compound  space group  method  result
orthorhombic CsZr₈Ga₂Si₄As₂  Cmmm, #65  r²SCAN  unit cell volume (34 atoms) 692.6 Å³
tetragonal Mg₄ScPS₄  P4₂/m, #84  HSE  unit cell volume (Z = 4) 716.0 Å³
tetragonal yttrium ruthenium phosphide YRu₂P₂  I4/mmm, #139  r²SCAN+rVV10  volume of the conventional unit cell (10 atoms) 154.3 Å³
CaFeV(P2O7)2  P1  r²SCAN+U  unit cell volume (21 atoms) 265.7 Å³
orthorhombic iridium boride IrB₂  Pmmn, #59  PET-OMAD-S (machine-learned potential)  cell volume V (6 atoms) 56.08 Å³; volume per atom 9.346 Å³
trigonal gallium scandium nitride GaScN₂  P3m1, #156  MACE-MPA-0 (machine-learned potential)  cell volume V 52.36 Å³; number of formula units Z 1
rhombohedral indium gallium scandium nitride InGa₃Sc₂N₆  R3, #146  PET-OMat-S (machine-learned potential)  unit-cell volume (hexagonal axes, Z = 3) 484.4 Å³
trigonal GaAlB₂N₄  P3m1, #156  GGA-PBEsol  unit-cell volume 67.10 Å³; number of formula units Z 1